LuHCl in R-3m, neutral Cl vacancy, Cl-rich
functional: r²SCAN+rVV10
unrelaxed E_form: 4.60 eV

La2OSeF2 in R-3m, neutral O vacancy, O-rich
functional: r²SCAN
unrelaxed E_form: 6.88 eV
change in net magnetic moment: 0.0 Bohr magnetons

orthorhombic BaNb2O6 in No. 55, neutral V_O, O-rich environment, lattice site 4h, frac. coords 0.2 0.54 0.5
functional: r²SCAN
unrelaxed E_form: 5.86 eV
change in net magnetic moment: 0.0 Bohr magnetons

Mn3Si in Fm-3m, neutral Si vacancy, Si-rich
functional: r²SCAN
unrelaxed E_form: 3.29 eV
change in net magnetic moment: -4 Bohr magnetons

tetragonal CaRh2Si2 in No. 139, neutral V_Ca, Ca-rich conditions
functional: r²SCAN
unrelaxed E_form: 3.61 eV
change in net magnetic moment: 0.0 Bohr magnetons

Bi12SiO20 in I23, neutral O vacancy, site 24f at 0.01 0.37 0.75, O-rich
functional: r²SCAN
unrelaxed E_form: 3.63 eV
change in net magnetic moment: 0.0 Bohr magnetons

orthorhombic Ba3Sb2O in No. 55, neutral V_O, O-rich conditions
functional: r²SCAN+rVV10
unrelaxed E_form: 5.73 eV
change in net magnetic moment: 1.9 Bohr magnetons

NbO in Pm-3m, neutral Nb vacancy, Nb-rich
functional: r²SCAN
unrelaxed E_form: 2.16 eV
change in net magnetic moment: 0.0 Bohr magnetons

TiW3 in Fm-3m, neutral W vacancy, site 8c at 0.25 0.25 0.25, W-rich
functional: r²SCAN
unrelaxed E_form: 3.65 eV
change in net magnetic moment: 0.0 Bohr magnetons

WN in Pm-3m, neutral W vacancy, W-rich
functional: r²SCAN
unrelaxed E_form: 5.03 eV
change in net magnetic moment: 0.0 Bohr magnetons

hexagonal GeSb4Te7 in No. 164, neutral V_Te, 2c position, (x, y, z) = (0, 0, 0.22), tellurium-rich environment
functional: r²SCAN+rVV10
unrelaxed E_form: 1.77 eV
change in net magnetic moment: 0.0 Bohr magnetons

tetragonal Ta2Te in No. 129, neutral V_Te, Te-rich conditions
functional: r²SCAN+rVV10
unrelaxed E_form: 2.10 eV
change in net magnetic moment: 0.0 Bohr magnetons

orthorhombic BiMg2O2(PO4) in No. 63, neutral V_Bi, Bi-rich conditions
functional: r²SCAN
unrelaxed E_form: 8.35 eV
change in net magnetic moment: 1 Bohr magnetons

Ti2ZnN in P63/mmc, neutral Ti vacancy, Ti-rich
functional: r²SCAN
unrelaxed E_form: 3.90 eV
change in net magnetic moment: 0.0 Bohr magnetons

trigonal Mo2SeS3 in No. 156, neutral V_S, Wyckoff 1a, (x, y, z) = (0, 0, 0.37), S-rich chemical potentials
functional: r²SCAN+rVV10
unrelaxed E_form: 3.35 eV
change in net magnetic moment: 0.0 Bohr magnetons

orthorhombic BaAl4O7 in No. 31, neutral V_Al, 4b position, fractional coordinates (0.25, 0.18, 0.47), aluminum-rich conditions
functional: r²SCAN
unrelaxed E_form: 13.70 eV
change in net magnetic moment: 1 Bohr magnetons